First-principles data

[HSE06] Cu5O13P3 [#11]: highest Cu on-site moment magnitude within atom-centered spheres = 0.78 μB
[PBEsol] 1T-PtTe2, [1-100], [11-20] shear strain component = +2.25%: wavenumber of the lowest-lying optical phonon at the Brillouin zone centre (negative if imaginary) = 100.6 cm⁻¹
[DD-RSH-CAM] SrCa2S3 [P-3m1]: calculated minimum vertical band gap = 4.800 eV
[r²SCAN] LaScS3 [Pnma]: average frequency weighted by the La partial VDOS = 100 cm⁻¹, average frequency weighted by the Sc partial VDOS = 214 cm⁻¹, average frequency weighted by the S partial VDOS = 228 cm⁻¹
[r²SCAN] HgYCsF6 [#149], uniaxial strain ∥ [0001]: +2%, transverse dimensions constant: strain energy = 0.533 meV atom⁻¹, uniaxial stress (+ tensile, − compressive) = 0.375 GPa
[r²SCAN] Ru2AmBiO7 [#74]: magnetic polarization J = 0.50 T, spin polarization ratio at the Fermi level = 29 %
[WC] scheelite-type YVO4 [I41/a] (remark: doubtful: it includes the strain energy of another functional's geometry): energy difference ΔE with respect to the I41/amd phase = 22.14 meV atom⁻¹
[r²SCAN with HSE06 band edges] Al2MgO4 spinel [#227], point defect N_{O}: (-/0) level relative to the valence band maximum = 2.89 eV, (-/0) level's depth below the conduction band minimum = 4.28 eV
[r²SCAN+U shifted to the HSE06 gap] MnLiP3O9 [#19]: refractive index n (λ → ∞) = 1.62, ion-clamped dielectric constant = 2.63, optical constant n at 589 nm = 1.63, double refraction at long wavelengths = 0.004, birefringence (λ = 589 nm) = 0.004, Abbe number = 77
[r²SCAN+rVV10] BaSr5As4 [C2/m]: incompressibility = 35 GPa
[r²SCAN + spin-orbit coupling] Y3GaO6 [Cmc21], holes: thermopower S with 1e+18 carriers/cm³ at 300 K = 667 μV K⁻¹, thermopower S with 1e+19 carriers/cm³ at 300 K = 469 μV K⁻¹, thermopower S with 1e+20 carriers/cm³ at 300 K = 271 μV K⁻¹, thermopower S with 1e+21 carriers/cm³ at 300 K = 80 μV K⁻¹
[r²SCAN] Ga2AuV [#123]: average on-site plus induced spin moment μ_s per V = 1.81 μB
[HSE03] Cu2PdHf2 [#139]: calculated E_gap = 0.00 eV
[r²SCAN with HSE06 band edges] SnHf3O8 [#3], point defect V_{Hf}, 1a (0, 0, 0): 300 K emission peak width (FWHM) for capture of a CBM electron by the -3 charge state = 0.76 eV
[r²SCAN+rVV10] CsTl2In3I6 [C2/m]: volume = 40.5 Å³ per atom
[a model fitted to full electron-phonon transport (PBEsol, on bands fitted to HSE06's, with spin-orbit coupling)] chalcopyrite ZnSiAs2: optimal orientation-averaged n-type S²σ from a model fitted to full e-ph matrix elements = 31 μW/(cm K²)
[r²SCAN] GeSi4C [#44]: unit-cell parameter a = 3.631 angstrom, b lattice parameter = 10.89 angstrom, c = 5.138 angstrom, ρ_calc = 3.220 g/cc, ⟨d_NN⟩ = 2.074 angstrom, shortest center-to-vertex distance in the Si coordination polyhedron = 1.895 angstrom
[r²SCAN] Fe2PtGa [P4/mmm]: shortest Fe–Fe distance = 2.61 angstrom, Pt–Ga nearest-neighbor distance = 2.61 angstrom
[r²SCAN] Ga5Ni2Ti [#139]: incompressibility = 132 GPa
[r²SCAN+U] Mn2GdRaO5 [#123]: optical reflectivity R at 450 nm = 14 %, optical reflectivity R at 550 nm = 11 %, optical reflectivity R at 633 nm = 9 %, optical reflectivity R at 650 nm = 8 %
[r²SCAN+rVV10] I4/m Ta4N5(001) on I41md NbAs(001): smallest cross-interface atomic separation = 2.30 angstrom
[r²SCAN] MoEuO4 [#88], (001) surface plane, 5.8-Å-thick slab: VBM depth below vacuum = 3.64 eV
[r²SCAN] Pt2RuV [#123]: enthalpy of formation = -0.43 eV/atom
[HSE06] GaNaGeAs2 [#160], temperature: 300: HSE06 κ_ph(300 K) along the crystallographic c axis from the Peierls–Boltzmann equation = 1.36 W/(m·K)
[r²SCAN] Ba2Pd6InP [R-3m]: solar absorptance α_s (opaque) = 48 %, VLT (10 nm film) = 27 %, spectral extent of optical hyperbolicity = 0.00 eV, interband ε_2 averaged over 800–2500 nm = 31
[r²SCAN+rVV10] Ni2PtB [#63]: volume = 10.3 Å³ per atom
[r²SCAN+rVV10] TlIn2GaCl4 [P2/m]: Ga–Cl nearest-neighbor distance = 3.05 angstrom, In–Cl nearest-neighbor distance = 3.12 angstrom, Tl–Cl nearest-neighbor distance = 3.14 angstrom
[r²SCAN+rVV10] tetragonal Nb3Si2 (100)/fcc Cu (110) junction, lattice match 3: separation work = 3.93 J/m², smallest cross-interface atomic separation = 2.24 angstrom, contact potential difference Φ(Nb3Si2) − Φ(Cu) = -1.09 eV
[HSE06] MnS [I4/m]: calculated E_g (direct) = 3.42 eV, ρ_calc = 2.77 g/cc [measured: MnS (Fm-3m): density 4 g/cm³]
[r²SCAN] K2ScInCl6 [R-3]: volume = 30.9 Å³ per atom
[HSE06] ZnY2Se4 [#227], point defect Li_{Zn}: (-/0) level relative to the valence band maximum = 0.05 eV, (-/0) level's depth below the conduction band minimum = 1.01 eV
[r²SCAN] CuGe [P63/mmc]: ħΩ_p = 8.7 eV, root mean square electron velocity on the Fermi surface = 1.17 ×10⁶ m/s, ω_log = 10 meV, ħω̄_2 = 13 meV, EPC constant λ × second moment of the phonon energy ⟨ω²⟩ = 110 meV², median phonon energy weighted by α²F(ω)/ω = 9.4 meV